Calculated properties

r²SCAN predicts that the Mg3Ir (10-11) surface (P6_3cm) (top layer a half-occupied layer of Ir, then MgIr and, on the other side, top layer a half-occupied layer of Ir, then 2 Mg) has an averaged surface energy E_surf of 1.32 J m⁻² and an average isotropic surface stress (positive = tensile) of 0.7 N/m.

r²SCAN gives the CaNiPt (101) surface (Imma) (top layer Ni, then Ca and, on the other side, top layer Ca, then NiPt2) an averaged surface energy E_surf of 1.40 J m⁻² and an average isotropic surface stress (positive = tensile) of 2.5 N/m.